Computed values

yttrium scandium aluminum garnet (Y3Sc2Al3O12) (Ia-3d, no. 230) by vdW-DF2 → volume of the conventional unit cell (160 atoms) 1990 Å³
TaZrCN (P4/mmm) by PBEsol → volume of the conventional unit cell 45.44 Å³, number of atoms in the cell 4
ordered Mg0.5Cd0.5S (P-4m2, no. 115) by PET-OMAD-S+D3(BJ) (machine-learned potential) → volume of the conventional unit cell 183.4 Å³, number of atoms in the cell 8
zirconium germanate (ZrGeO4) (Cmmm, no. 65) by LDA → volume of the conventional unit cell 129.9 Å³, number of formula units Z 2
CdInSbS (Cm) by HSE06 → volume of the conventional unit cell 243.9 Å³, number of atoms in the cell 8, volume per atom 30.48 Å³
PdV2Se6 (C2/m) by rev-vdW-DF2 → volume of the conventional unit cell 354.5 Å³, number of formula units Z 2, volume per atom 19.69 Å³
Fe2Al3Si (Fd-3m, no. 227) by r2SCAN → volume of the conventional unit cell 1235 Å³, number of atoms in the cell 96
In4SnSe8 (R3m, no. 160) by PET-MAD-S 1.6 (machine-learned potential) → volume of the conventional unit cell (hexagonal axes) 1064 Å³, number of formula units Z 3
TaNi5Zn2 (I4/mmm, no. 139) by r2SCAN → volume of the conventional unit cell (Z = 2) 188.6 Å³
Ba2LaTaO6 (Fm-3m, no. 225) by HSE06 → volume of the conventional unit cell 654.3 Å³, number of formula units Z 4, volume per atom 16.36 Å³
Sb2SeS2 (Pnma, no. 62) by PBE+D3(BJ) → volume of the conventional unit cell 487.0 Å³, number of formula units Z 4
potassium metaborate (KBO2) (Fd-3m, no. 227) by PET-OMat-S (machine-learned potential) → volume of the conventional unit cell (Z = 8) 333.0 Å³
LaMg3P3 (P63/mmc, no. 194) by r2SCAN → volume of the conventional unit cell (14 atoms) 330.1 Å³, volume per atom 23.58 Å³
In2CTe (R3m, no. 160) by PBE → volume of the conventional unit cell (hexagonal axes) 308.3 Å³, number of atoms in the cell 12, volume per atom 25.69 Å³
Mn2FeGa (F-43m) by PET-OMat-S (machine-learned potential) → volume of the conventional unit cell 190.1 Å³, number of atoms in the cell 16
SrTiNi2As2 (R3m, no. 160) by PET-OMat-S (machine-learned potential) → volume of the conventional unit cell (hexagonal axes) 338.1 Å³, number of formula units Z 3, volume per atom 18.78 Å³
Nb3Te2Br4 (P-1, no. 2) by r2SCAN+D4 → volume of the conventional unit cell (18 atoms) 477.5 Å³
Pb4CdS4Te (I4/m) by PBEsol → volume of the conventional unit cell 521.5 Å³, number of formula units Z 2
B3AlP3Sb (Cm, no. 8) by SevenNet-l3i5 (machine-learned potential) → volume of the conventional unit cell (Z = 2) 241.4 Å³
CaLaPd2Pb2 (P-3m1, no. 164) by PBEsol → volume of the conventional unit cell 140.4 Å³, number of formula units Z 1, volume per atom 23.40 Å³
BeHg4STe4 (Imm2, no. 44) by r2SCAN → volume of the conventional unit cell 611.3 Å³, number of atoms in the cell 20, volume per atom 30.57 Å³
Ti2AlC (R-3m) by PBEsol → volume of the conventional unit cell (hexagonal axes) 164.3 Å³, number of formula units Z 3
Ca2NiPt4Sb3 (P-4m2) by r2SCAN → volume of the conventional unit cell (Z = 1) 211.2 Å³
ScNi3B2 (P6/mmm, no. 191) by vdW-DF-cx → volume of the conventional unit cell (Z = 1) 61.73 Å³, volume per atom 10.29 Å³